- BaSn<sub>4</sub>Te<sub>5</sub> [Immm]: r²SCAN+rVV10 hole effective mass along b 0.087 m₀, hole effective mass along the a axis 0.13 m₀, hole effective mass along the c axis 0.25 m₀
- (C<sub>12</sub>H<sub>10</sub>O<sub>4</sub>N<sub>2</sub>)Cl<sub>2</sub> [C2]: r²SCAN+rVV10 hole effective mass m<sub>h</sub>* at 4° from the (100) normal 4.6 m₀, hole effective mass along b 14 m₀, hole effective mass at 4 degrees from the crystallographic c direction 23 m₀
- CaGa2Cl8 [C2/m]: r²SCAN+rVV10 hole effective mass along b 3.3 m₀, hole effective mass along the a axis 8.4 m₀, m<sub>h</sub>* (⊥ ab plane) 14 m₀
- NaBi<sub>2</sub>PaS<sub>6</sub> [R3]: r²SCAN+rVV10 hole effective mass in the ab plane 0.71 m₀, hole effective mass along the c axis 1.1 m₀
- NiScIO6 [P-31c]: r2SCAN hole effective mass in the ab plane 5.6 m₀, hole effective mass along the c axis 2.8 m₀
- HfI<sub>2</sub>Br<sub>2</sub> [P2/c]: r²SCAN+rVV10 hole effective mass at 7° from [101] 0.39 m₀, hole effective mass at 7° from [10−1] 1.3 m₀, hole effective mass along b 47 m₀
- Na<sub>2</sub>CdO<sub>2</sub> [P2<sub>1</sub>/c]: r2SCAN hole effective mass at 4 degrees from the crystallographic c direction 2.1 m₀, hole effective mass along b 4.8 m₀, hole effective mass m<sub>h</sub>* at 4° from the (100) normal 25 m₀
- Ba2Nb6O15(TeO3)2 [C2/m]: r2SCAN hole effective mass along the a axis 2.1 m₀, hole effective mass along b 4.3 m₀, m<sub>h</sub>* (⊥ ab plane) 47 m₀
- CsNaAgH<sub>3</sub> [P2<sub>1</sub>/m]: r2SCAN hole effective mass along b 2.2 m₀, hole band mass in a direction inclined at 18° to [100] 2.6 m₀, m<sub>h</sub> at 18° to the (001) plane normal 4.9 m₀
- C<sub>11</sub>H<sub>17</sub>N<sub>5</sub>S<sub>2</sub> [P-1]: r²SCAN+rVV10 hole effective mass at 17° from [1−10] 2.9 m₀, hole effective mass at 10° from [111] 15 m₀, hole effective mass at 10° from [10−1] 45 m₀
- AuTiF<sub>6</sub> [P-1]: r²SCAN+U+rVV10 hole effective mass at 2 degrees from the crystallographic c direction 12 m₀
- K2MgBr2Cl2 [I4/mmm]: r²SCAN+rVV10 hole effective mass in the ab plane 3.6 m₀, hole effective mass along the c axis 1.4 m₀